First-principles data

r2SCAN+U run on Co1 F4 Zn1 (P21/c, #14) finished: vibrational entropy (50 K) = 9.0 J/(mol K), vibrational entropy (100 K) = 36.6 J/(mol K), vibrational entropy (200 K) = 97.2 J/(mol K), vibrational entropy (298 K) = 145.2 J/(mol K), vibrational entropy (600 K) = 241.2 J/(mol K), vibrational entropy (1000 K) = 315.6 J/(mol K)
r2SCAN run on calcium dioxide (CaO2) (Immm, #71) finished: vibrational entropy (50 K) = 2.1 J/(mol K), vibrational entropy (100 K) = 12.3 J/(mol K), vibrational entropy (200 K) = 39.3 J/(mol K), vibrational entropy (298 K) = 61.5 J/(mol K), vibrational entropy (600 K) = 107.4 J/(mol K), vibrational entropy (1000 K) = 144.0 J/(mol K)
r2SCAN run on SrCu2Sb2 (P4/nmm) finished: vibrational entropy (50 K) = 34.0 J/(mol K), vibrational entropy (100 K) = 90.5 J/(mol K), vibrational entropy (200 K) = 167.0 J/(mol K), vibrational entropy (298 K) = 214.5 J/(mol K), vibrational entropy (600 K) = 300.5 J/(mol K), vibrational entropy (1000 K) = 364.0 J/(mol K)
r2SCAN+U run on F7 V2 (C2/c, #15) finished: vibrational entropy (50 K) = 20.7 J/(mol K), vibrational entropy (100 K) = 63.0 J/(mol K), vibrational entropy (200 K) = 144.9 J/(mol K), vibrational entropy (298 K) = 211.5 J/(mol K), vibrational entropy (600 K) = 350.1 J/(mol K), vibrational entropy (1000 K) = 460.8 J/(mol K)
r2SCAN run on Cs1 F7 H1 I1 (P-1, #2) finished: vibrational entropy (50 K) = 62 J/(mol K), vibrational entropy (100 K) = 131 J/(mol K), vibrational entropy (200 K) = 233 J/(mol K), vibrational entropy (298 K) = 307 J/(mol K), vibrational entropy (600 K) = 457 J/(mol K), vibrational entropy (1000 K) = 576 J/(mol K)
r2SCAN run on Zn3Al2S6 (R3) finished: vibrational entropy (50 K) = 26 J/(mol K), vibrational entropy (100 K) = 88 J/(mol K), vibrational entropy (200 K) = 205 J/(mol K), vibrational entropy (298 K) = 294 J/(mol K), vibrational entropy (600 K) = 472 J/(mol K), vibrational entropy (1000 K) = 609 J/(mol K)
r2SCAN run on K1 Mn1 O8 Se2 (P-1, #2) finished: vibrational entropy (50 K) = 29 J/(mol K), vibrational entropy (100 K) = 84 J/(mol K), vibrational entropy (200 K) = 184 J/(mol K), vibrational entropy (298 K) = 264 J/(mol K), vibrational entropy (600 K) = 439 J/(mol K), vibrational entropy (1000 K) = 582 J/(mol K)
r2SCAN+rVV10 run on RhSeF (P3m1) finished: vibrational entropy (50 K) = 6.9 J/(mol K), vibrational entropy (100 K) = 23.4 J/(mol K), vibrational entropy (200 K) = 57.9 J/(mol K), vibrational entropy (298 K) = 83.7 J/(mol K), vibrational entropy (600 K) = 133.2 J/(mol K), vibrational entropy (1000 K) = 170.7 J/(mol K)
r2SCAN run on gamma-trilithium vanadate (Li3VO4) finished: vibrational entropy (50 K) = 4.8 J/(mol K), vibrational entropy (100 K) = 22.4 J/(mol K), vibrational entropy (200 K) = 73.6 J/(mol K), vibrational entropy (298 K) = 122.4 J/(mol K), vibrational entropy (600 K) = 236.8 J/(mol K), vibrational entropy (1000 K) = 332.0 J/(mol K)
r2SCAN+rVV10 run on Bi2 Br7 Rb1 (P-1, #2) finished: vibrational entropy (50 K) = 139 J/(mol K), vibrational entropy (100 K) = 271 J/(mol K), vibrational entropy (200 K) = 430 J/(mol K), vibrational entropy (298 K) = 527 J/(mol K), vibrational entropy (600 K) = 700 J/(mol K), vibrational entropy (1000 K) = 827 J/(mol K)
r2SCAN run on FeZrTe (F-43m) finished: vibrational entropy (50 K) = 5.7 J/(mol K), vibrational entropy (100 K) = 24.9 J/(mol K), vibrational entropy (200 K) = 62.7 J/(mol K), vibrational entropy (298 K) = 89.4 J/(mol K), vibrational entropy (600 K) = 139.8 J/(mol K), vibrational entropy (1000 K) = 177.6 J/(mol K)
r2SCAN+U+rVV10 run on Mn(AsF6)2 (P-1) finished: vibrational entropy (50 K) = 40 J/(mol K), vibrational entropy (100 K) = 106 J/(mol K), vibrational entropy (200 K) = 232 J/(mol K), vibrational entropy (298 K) = 338 J/(mol K), vibrational entropy (600 K) = 564 J/(mol K), vibrational entropy (1000 K) = 746 J/(mol K)